SnTlSrLi (R3m) | HSE | calculated E_g 0.00 eV
Ga2K2IBr5 (P1) | BLYP | calculated E_g 0.80 eV
ordered Sn0.875Ge0.125O2 (Immm) | HSE | calculated E_g 2.84 eV
ScSbS (P4/nmm) | HSE (remark: doubtful) | calculated E_g 0.28 eV
Pu3RhNa4S8 (R-3m) | HSE | calculated E_g 1.24 eV
NiTlO3 (Pnma), (001) slab, 10.4 Å film | GGA-PBEsol | calculated E_g 0.00 eV
Y3Mg2Al (P4/mmm), on the lattice of Y3Ag2Al | HSE | calculated E_g 0.00 eV
Mg2ZnS3 (Cc) | HSE | calculated E_g 4.14 eV